compound; symmetry; system; method; result
tetragonal AlAu5Mn; P4/mmm; rhenium at the manganese position (Re_Mn), site fraction 1/4; r²SCAN; "density of electronic states g(E) within roughly 0.4 eV on either side of the Fermi level 0.335 states/eV per atom; spin polarization around the Fermi energy 3.24 %; largest single-site spin moment (m_max) 4.528 Bohr magnetons"
Sc6Sb2As3Te; C2/m; neutral Sc interstitial, 36-atom cell; PBEsol; density of electronic states g(E) within roughly 0.4 eV on either side of the Fermi level 0.411 states/eV per atom
monoclinic TlWOBr4; C2/m; neutral bromine monovacancy (V_Br) (site 2 of 2), supercell size: 28 atoms; HSE03+SOC; density of electronic states g(E) within roughly 0.4 eV on either side of the Fermi level 0.418 states/eV per atom
tetragonal NiMo2Ti3; P4/mmm; -; HSE06; density of electronic states g(E) within roughly 0.4 eV on either side of the Fermi level 0.857 states/eV per atom
cubic AlPdIrZr; F-43m; titanium at the zirconium position (Ti_Zr), site fraction 1/8; mBEEF; density of electronic states g(E) within roughly 0.4 eV on either side of the Fermi level 0.536 states/eV per atom
Hg4Sn4S2Te5Se; P2/m; -; PBEsol; density of electronic states g(E) within roughly 0.4 eV on either side of the Fermi level 0.344 states/eV per atom
Nb2WMoSe8; P3m1; -; rVV10; density of electronic states g(E) within roughly 0.4 eV on either side of the Fermi level 0.422 states/eV per atom
monoclinic W2NbS3Te3; Cm; -; vdW-DF; density of electronic states g(E) within roughly 0.4 eV on either side of the Fermi level 0.349 states/eV per atom
YNi4Zn8; C2/m; Co substituting for Ni, 1 in 8; r2SCAN+rVV10; density of electronic states g(E) within roughly 0.4 eV on either side of the Fermi level 0.528 states/eV per atom
LaIrCoSi2; I-4m2; Mn substituting for Co, 1 in 5; MS-PBEl; density of electronic states g(E) within roughly 0.4 eV on either side of the Fermi level 0.467 states/eV per atom
monoclinic Ta7ZrC4; Pm; -; r²SCAN; density of electronic states g(E) within roughly 0.4 eV on either side of the Fermi level 0.409 states/eV per atom
monoclinic WTaSSe3; Cm; phosphorus at the selenium position (P_Se) (site 1 of 6), site fraction 1/12; r2SCAN+D3(BJ); density of electronic states g(E) within roughly 0.4 eV on either side of the Fermi level 0.321 states/eV per atom
hexagonal In3RhCa2; P6_3/mmc; -; r²SCAN; density of electronic states g(E) within roughly 0.4 eV on either side of the Fermi level 0.480 states/eV per atom
tetragonal ordered Zr3In0.25Al0.75; P4/mmm; neutral zirconium monovacancy (V_Zr) (site 3 of 5), supercell size: 32 atoms; r²SCAN; density of electronic states g(E) within roughly 0.4 eV on either side of the Fermi level 0.855 states/eV per atom
Ta3WIr4; Pmmm; Pd substituting for Ir (next to 4 Ir, 6 Ta and 2 W), 1 in 16; HSE06; density of electronic states g(E) within roughly 0.4 eV on either side of the Fermi level 0.465 states/eV per atom
monoclinic ordered Hf0.5Zr0.5Te0.5Se0.5; Pm; (1,1) superlattice; MS-PBEl; density of electronic states g(E) within roughly 0.4 eV on either side of the Fermi level 0.385 states/eV per atom
cubic PtZr3; Pm-3n; -; r²SCAN; density of electronic states g(E) within roughly 0.4 eV on either side of the Fermi level 1.036 states/eV per atom
hexagonal AlRuU; P-62m; neutral interstitial aluminum (Al_i), supercell size: 27 atoms; r²SCAN; "density of electronic states g(E) within roughly 0.4 eV on either side of the Fermi level 1.033 states/eV per atom; spin polarization around the Fermi energy 32.81 %; total magnetization of the cell 14.77 Bohr magnetons; largest single-site spin moment (m_max) 2.147 Bohr magnetons"
L12 AuCu3; Pm-3m; In substituting for Cu, 4.17% In; PBEsol; density of electronic states g(E) within roughly 0.4 eV on either side of the Fermi level 0.306 states/eV per atom
trigonal Al3MoNb2N6; P3m1; -; r²SCAN; density of electronic states g(E) within roughly 0.4 eV on either side of the Fermi level 0.454 states/eV per atom
trigonal ordered LaAgZn0.5Cd0.5; P-3m1; -; mBEEF; density of electronic states g(E) within roughly 0.4 eV on either side of the Fermi level 0.700 states/eV per atom
tetragonal AlSc2Y; P4/mmm; lanthanum at the yttrium position (La_Y), site fraction 1/8; OFR2; density of electronic states g(E) within roughly 0.4 eV on either side of the Fermi level 1.226 states/eV per atom
rhombohedral BiIn5Au6; R32; uniaxial strain ∥ [1-100]: +4.5%, transverse dimensions constant; HSE06; "density of electronic states g(E) within roughly 0.4 eV on either side of the Fermi level 0.333 states/eV per atom; strain energy Es 13.21 meV per atom; applied uniaxial stress (σ > 0 for tension) 4.014 GPa"
orthorhombic Ga8AgMg2; Cmmm; -; r2SCAN+D3(BJ); density of electronic states g(E) within roughly 0.4 eV on either side of the Fermi level 0.330 states/eV per atom